{"formula": "Ta2SbO7", "sg": "Cc", "xc": "r²SCAN+rVV10", "formation energy [eV/atom]": -2.65}
{"formula": "V2Ni4Al3Ga3", "sg": "I4/mmm", "xc": "DFT-r2SCAN", "volume [Å³/atom]": 12.5}
{"formula": "CdSnVF6", "sg": "P-31c", "xc": "r²SCAN+U", "Curie temperature [K]": 1.8, "mean field temperature [K]": 2.2, "Curie Weiss temperature [K]": 2.2, "magnon bandwidth [meV]": 0.54, "spin wave stiffness [meV Å²]": 2.6, "exchange stiffness [pJ/m]": 0.02}
{"formula": "YBiO4", "sg": "C2/c", "xc": "DFT-r2SCAN", "shear modulus [GPa]": 58.6, "Young's modulus [GPa]": 154, "Poisson ratio": 0.32, "density [g/cm³]": 7.59, "hydrostatic bulk modulus [GPa]": 138, "universal anisotropy index": 0.85}
{"formula": "monolayer MoS2 on Tl(10-10)", "xc": "r²SCAN+rVV10 with HSE06 band edges", "remark": "this method failed a lab check: a barrier's change between two contacts, against spectra", "electron barrier [eV]": 0.249, "hole barrier [eV]": 1.829}
{"formula": "Na3MoO4", "sg": "Pmn2_1", "xc": "Boltzmann equation in r²SCAN+U", "share of the lattice thermal conductivity that is tunnelling between modes at 300 K by the Boltzmann equation in r2SCAN+U [%]": 13.00, "mean width of the phonons, as a share of their frequency, at 300 K by the Boltzmann equation in r2SCAN+U [%]": 3.30}
{"formula": "MgZnS2", "sg": "Pmc2_1", "case": "v_S defect, Wyckoff position 2a (0, 0.17, 0.39)", "xc": "r²SCAN with HSE06 band edges", "zero phonon line (hole capture at charge 0) [eV]": 1.99, "relaxation energy (hole capture at charge 0) [eV]": 1.23, "mean phonon energy (hole capture at charge 0) [meV]": 20, "lower bound on the Huang Rhys factor (hole capture at charge 0)": 60.5, "classical barrier to nonradiative capture (hole capture at charge 0) [eV]": 0.12, "emission peak if radiative (hole capture at charge 0) [eV]": 0.76}
{"formula": "K2Hg2PtCl8", "sg": "C2/m", "xc": "r²SCAN+rVV10", "mean Bader charge (K) [e]": 0.88, "mean Bader charge (Hg) [e]": 0.90, "mean Bader charge (Pt) [e]": 0.58, "mean Bader charge (Cl) [e]": -0.52}
{"formula": "Li2TaNbO6", "sg": "R3", "case": "(11-20) surface, ending in O over O and O, from the bulk band edges", "xc": "DFT-r2SCAN", "surface ionization energy [eV]": 8.38}
{"formula": "C18H13Br", "sg": "P-1", "xc": "r²SCAN+rVV10", "elastic constant (C24) [GPa]": -2.3, "elastic constant (C25) [GPa]": 0.0, "elastic constant (C26) [GPa]": 0.0, "elastic constant (C34) [GPa]": 1.1, "elastic constant (C35) [GPa]": 2.4, "elastic constant (C36) [GPa]": 2.1}
{"formula": "BaYCo4P4", "sg": "P4/mmm", "case": "(101) surface, 14.1 Å film", "xc": "DFT-r2SCAN", "work function [eV]": 4.36}
{"formula": "HfZrO4", "sg": "Pc", "case": "Al_Zr–Sr_Hf center, alloy with ordered site occupancy", "xc": "DFT-HSE06", "remark": "the host may rearrange around Al_Zr–Sr_Hf(0); shallow levels aren't counted", "highest stable charge [e]": 0}